Simulation summary

rhombohedral AuNiS$_2$ (R-3m, rhombohedral) was studied in PBEsol+DMFT, where its linear specific heat coefficient γ equals 8.708 mJ/(mol K²). rhombohedral PtNi$_2$Al$_4$ (R-3m, rhombohedral) was studied in PBEsol+DMFT, where its linear specific heat coefficient γ equals 7.014 mJ/(mol K²). monoclinic IrPd$_3$Ni (Cm, monoclinic) was studied in PBEsol+DMFT, where its linear specific heat coefficient γ equals 27.580 mJ/(mol K²). Within PBEsol+DMFT, tetragonal TiAu$_2$Zn (P4/mmm, tetragonal) (constrained to the TiAu$_2$Al lattice) is found to have a linear specific heat coefficient γ of 11.828 mJ/(mol K²). ZrIrCoAl (F-43m) (+1.2% biaxial strain in the (001) plane) was studied in PBEsol+DMFT, where its linear specific heat coefficient γ equals 20.204 mJ/(mol K²). Within PBEsol+DMFT, hexagonal Cr$_3$N (P-6m2, hexagonal) is found to have a linear specific heat coefficient γ of 25.928 mJ/(mol K²). Within PBEsol+DMFT, monoclinic TiCoPt$_2$Al$_2$ (Pm, monoclinic) is found to have a linear specific heat coefficient γ of 13.236 mJ/(mol K²). Within PBEsol+DMFT, the (11-20) face of hexagonal NbInS$_2$ (P-6m2, hexagonal) (4.9 Å thick) is found to have a linear specific heat coefficient γ of 3.776 mJ/(mol K²).